B<sub>2</sub>AlP<sub>2</sub>Sb (P3m1) | PET-OMAD-S (machine-learned potential) | volume of the conventional unit cell (Z = 1) 99.04 Å³
AuAsTe (C2/c) | HISS | volume of the conventional unit cell 639.5 Å³ | number of formula units Z 8
SiO<sub>2</sub> (I4/mmm) | DFT (PBE) | volume of the conventional unit cell (Z = 8) 435.0 Å³ | volume per atom 18.13 Å³
In<sub>2</sub>Ga<sub>2</sub>SSe<sub>3</sub> (P3m1) | PBE+D3(BJ) | volume of the conventional unit cell 208.9 Å³ | number of atoms in the cell 8
Ru<sub>2</sub>CrGe (P4/mmm) | DFT (r2SCAN) | volume of the conventional unit cell (4 atoms) 53.56 Å³
CoPtFe5 (R3m) | DFT (r2SCAN) | volume of the conventional unit cell (hexagonal axes, Z = 3) 264.8 Å³ | volume per atom 12.61 Å³
Pd<sub>7</sub>Sn (Fm-3m) | HSEsol | volume of the conventional unit cell 478.1 Å³ | number of atoms in the cell 32 | volume per atom 14.94 Å³
ScCu<sub>3</sub>Al<sub>2</sub>O<sub>6</sub> (P-3m1) | DFT (r2SCAN) | volume of the conventional unit cell (12 atoms) 129.9 Å³
Gd2S3 (Pnma) | DFT (r2SCAN) | volume of the conventional unit cell 445.4 Å³ | number of formula units Z 4 | volume per atom 22.27 Å³
O6 Ru1 Sn1 Sr2 (P4/mcc) | DFT (PBE) | volume of the conventional unit cell 265.2 Å³ | number of atoms in the cell 20
YPd<sub>2</sub>Ga (Pnma) | DFT (r2SCAN) | volume of the conventional unit cell 291.5 Å³ | number of atoms in the cell 16 | volume per atom 18.22 Å³
Ru<sub>3</sub>Sn<sub>7</sub> (Im-3m) | LAK | volume of the conventional unit cell 872.8 Å³ | number of formula units Z 4